Simulation summary

According to DFT (r2SCAN), Hf₃Ru₄Ga (R3̄m) has a reflectivity for light of wavelength 450 nm of 49 %, a reflectivity for light of wavelength 550 nm of 46 %, a reflectivity for light of wavelength 633 nm of 47 % and a reflectivity for light of wavelength 650 nm of 49 %.
At the DFT (r2SCAN) level, GaSiP₃ (Pnma) shows a reflectivity for light of wavelength 450 nm of 47 %, a reflectivity for light of wavelength 550 nm of 46 %, a reflectivity for light of wavelength 633 nm of 44 % and a reflectivity for light of wavelength 650 nm of 44 %.
At the DFT (r2SCAN) level, Mn₃Fe (Cmmm) shows a reflectivity for light of wavelength 450 nm of 59 %, a reflectivity for light of wavelength 550 nm of 61 %, a reflectivity for light of wavelength 633 nm of 58 % and a reflectivity for light of wavelength 650 nm of 58 %.
According to DFT (r2SCAN), Ti5Ir3 (P4/mmm) has a reflectivity for light of wavelength 450 nm of 53 %, a reflectivity for light of wavelength 550 nm of 58 %, a reflectivity for light of wavelength 633 nm of 56 % and a reflectivity for light of wavelength 650 nm of 56 %.